We ran r²SCAN on TiNbB4 (P6/mmm) and found that its crystallographic density Dx is 5.74 g/cm^3, its decomposition energy (negative if stable) is -6 meV/atom, its cohesive energy is 6.91 eV per atom and its electronic DOS g(EF) is 0.23 per eV per atom.